Computed values

Crystal & Symmetry & Method & Remark & Result \\
\hline
In$_2$Li$_3$ & R$\bar{3}$m, #166 & r²SCAN & - & volume of the unit cell (hexagonal axes, Z = 3) 284.1 Å³ \\
NaRbO & P4/nmm, #129 & rev-vdW-DF2 & - & volume of the unit cell 108.1 Å³; number of formula units Z 2; volume per atom 18.02 Å³ \\
FeMnSr$_2$O$_6$ & Fm$\bar{3}$m, #225 & r2SCAN+U & - & volume of the unit cell 455.6 Å³; number of atoms in the cell 40 \\
Pt$_2$Pd$_3$RuSi$_3$ & Amm2, #38 & r²SCAN & - & volume of the unit cell (18 atoms) 257.8 Å³ \\
ZnCaSrAs$_2$ & Cmc2$_1$, #36 & GGA-PBEsol & - & volume of the unit cell (20 atoms) 485.8 Å³ \\
TlCsBr$_3$ & Fm$\bar{3}$m, #225 & HSEsol & - & volume of the unit cell (40 atoms) 1540 Å³ \\
Th$_3$Y & C2/m, #12 & r2SCAN+rVV10 & - & volume of the unit cell 252.4 Å³; number of atoms in the cell 8 \\
Sn$_6$AgAs$_2$P & R$\bar{3}$m, #166 & r2SCAN+rVV10 & - & volume of the unit cell (hexagonal axes) 731.1 Å³; number of formula units Z 3 \\
AlGa$_2$YN$_4$ & I$\bar{4}$, #82 & GGA-PBEsol & - & volume of the unit cell 200.5 Å³; number of atoms in the cell 16; volume per atom 12.53 Å³ \\
MoN2 & P-6m2 & PET-OMat-S+D3(BJ) (machine-learned potential) & - & volume of the unit cell 28.24 Å³; number of formula units Z 1 \\
Ruddlesden-Popper dibarium stannate & I4/mmm, #139 & HSE06+D3 & - & volume of the unit cell 221.8 Å³; number of atoms in the cell 14 \\
V$_3$Sr$_2$O$_9$ & Cc, #9 & PBE+U & - & volume of the unit cell 775.6 Å³; number of atoms in the cell 56 \\
AlCu$_2$Ti & Fm$\bar{3}$m, #225 & optB88-vdW & - & volume of the unit cell 220.6 Å³; number of formula units Z 4 \\
Nb$_2$ZrHfN$_4$ & P2/m, #10 & SevenNet-0 (machine-learned potential) & - & volume of the unit cell 91.82 Å³; number of atoms in the cell 8 \\
Sn$_2$CdPbSe$_4$ & Pmmm, #47 & PET-OMat-S (machine-learned potential) & - & volume of the unit cell 218.8 Å³; number of atoms in the cell 8; volume per atom 27.34 Å³ \\
SnCdSe & P3m1, #156 & HISS & - & volume of the unit cell (3 atoms) 77.03 Å³ \\
Ba3BiC3H3TeIF6 & P3 & rev-vdW-DF2 & - & volume of the unit cell (36 atoms) 679.3 Å³ \\
Mg2AgHg3 & R-3m & r²SCAN & - & volume of the unit cell (hexagonal axes, Z = 3) 392.2 Å³ \\
ScWO4 & Cmmm & PET-OMat-S (machine-learned potential) & doubtful: it relaxed to a cell whose proportions differ from the given one's by over 8% & volume of the unit cell 146.2 Å³; number of atoms in the cell 12; volume per atom 12.18 Å³ \\
Ga2N & R-3m & r2SCAN-L & - & volume of the unit cell (hexagonal axes) 228.8 Å³; number of formula units Z 6; volume per atom 12.71 Å³ \\
NaK$_3$O$_2$ & P$\bar{3}$m1, #164 & GGA-PBEsol & doubtful & volume of the unit cell 321.2 Å³; number of formula units Z 2 \\
SnGe$_4$ & Imma, #74 & r²SCAN & - & volume of the unit cell (20 atoms) 503.7 Å³ \\
GaCuAg & P$\bar{6}$m2, #187 & GGA-PBEsol & - & volume of the unit cell (Z = 1) 43.53 Å³ \\
BaV2F6 & P-31m & r2SCAN+D3(BJ)-ATM & not the ground state & volume of the unit cell (Z = 1) 144.7 Å³ \\